Simulation summary

According to r2SCAN meta-GGA, the (0001) surface of Al₇Ag₂Sr₃ in R-3m (half a plane of Al termination above Sr) has a tensile surface stress τ averaged over in-plane directions of 1.7 N/m.